Calculated properties

Ba<sub>6</sub>SeTe<sub>5</sub> in C2/m | r2SCAN and r2SCAN+rVV10 | largest ω<sub>LO</sub> among the polar modes 147 cm⁻¹
C<sub>13</sub>H<sub>11</sub>Br<sub>2</sub>N<sub>2</sub>Sb in Cm, -0.8% biaxial strain in the (001) plane | HSE | calculated minimum direct band gap 3.002 eV | strain energy 0.042 meV per atom | mean in-plane stress σ<sub>∥</sub> (positive = tensile) -0.038 GPa
kesterite Ag<sub>2</sub>GeS<sub>4</sub>Zn, temperature: 300 | self-consistent phonons (a learned potential corrected by r2SCAN+rVV10, on DFT's structure as the potential relaxed it when warm) | SCPH lowest static phonon frequency of the superlattice at 300 K with an interatomic potential corrected to the r2SCAN level 22 cm⁻¹ | static-limit frequency of the lowest-lying mode that doubles the unit cell, from SCPH at 300 K with a machine-learned potential corrected to the r2SCAN level 30 cm⁻¹ | static ω(Γ) of the lowest optical branch at T = 300 K (SCPH, ML potential corrected to r2SCAN) 26 cm⁻¹ | lowest optical ω<sub>static</sub>(Γ), if polar (SCPH, 300 K, r2SCAN-corrected MLP) 26 cm⁻¹ | SCPH anharmonicity parameter σ at T = 300 K with quantum nuclear motion, using an interatomic potential corrected to the r2SCAN level 0.28 | volume at 300 K from SCPH with an r2SCAN-corrected machine-learned potential 21.30 Å^3/atom
NiRh4Ga3 in Pmmm | r²SCAN | unscreened Drude ħω_p 3.59 eV | minimum unscreened plasma energy over polarizations 3.21 eV | lowest plasmon energy 19.71 eV | solar absorptivity of the opaque material 44 % | visible light transmission (VLT) through a 10 nm film 21 % | width of the hyperbolic region 0.00 eV
AlO<sub>8</sub>Sr<sub>4</sub>Ta in Cmmm, at 600 K | r²SCAN | phonon frequency at 50% of cumulative κ<sub>lat</sub> (grain size 100 nm) 81 cm⁻¹ | phonon frequency at 90% of cumulative κ<sub>lat</sub> (grain size 100 nm) 419 cm⁻¹
In<sub>3</sub>NiSn<sub>2</sub>Y<sub>3</sub> in P-62m | r²SCAN | incompressibility 71 GPa
Al<sub>6</sub>AsBSb<sub>6</sub> in R3m | r²SCAN | volume per atom 27 Å^3/atom
Cs<sub>2</sub>HgS<sub>4</sub>Ti in Fddd | r2SCAN+rVV10 shifted to the HSE06 gap | refractive index at 589 nm for light polarized along a 2.29 | index of refraction along b at a wavelength of 589 nm 2.18 | refractive index n<sub>c</sub> at 589 nm 2.15
V4Co3Ru in Im-3m | r²SCAN | D<sub>calc</sub> 8.043 g/cm³ | average nearest-neighbor distance 2.528 angstrom | a-axis length 5.837 angstrom | average distance from Ru to its 8 nearest neighbors 2.528 angstrom | average distance from Co to its 8 nearest neighbors 2.528 angstrom
LiScPdGe in F-43m, at 600 K | r²SCAN | phonon frequency at 50% of cumulative κ<sub>lat</sub> (grain size 100 nm) 73 cm⁻¹ | phonon frequency at 90% of cumulative κ<sub>lat</sub> (grain size 100 nm) 144 cm⁻¹
Ra<sub>2</sub>CmMoO<sub>6</sub> in I4/mmm | r2SCAN+U | electron effective mass for density of states calculations 1.8 m₀ | effective density of states in the conduction band at 300 K 5.9e+19 per cm³ | energy offset of the next same-spin conduction band 0.00 eV | m<sub>h</sub> 1.9 m₀ | density-of-states mass m<sub>d</sub>* for holes 3.1 m₀ | effective density of states for holes at T = 300 K 1.4e+20 per cm³
BrHg<sub>4</sub>In in P-1 | r²SCAN | solar absorptivity of the opaque material 51 % | visible light transmission (VLT) through a 10 nm film 23 % | width of the hyperbolic region 0.00 eV | avg. Im ε<sub>inter</sub> for λ from 800 to 2500 nm 14
MgAlBO4 in Pnma | r²SCAN | elastic shear modulus 122 GPa | Young modulus 299 GPa
P<sub>3</sub>Ti<sub>5</sub> in P6<sub>3</sub>/mcm | r²SCAN (remark: without LO-TO splitting) | highest optical phonon frequency at Γ 427 cm⁻¹
HfNa<sub>2</sub>O<sub>6</sub>W in R-3 | r²SCAN | energy separation ΔE to the next valence band 0.00 eV
CoNi<sub>8</sub>(100) in I4/mmm, 3 Ni termination above CoNi<sub>2</sub> | r²SCAN | surface relaxation Δz of the outer Ni atoms (relative to the slab center, outward positive) -0.08 angstrom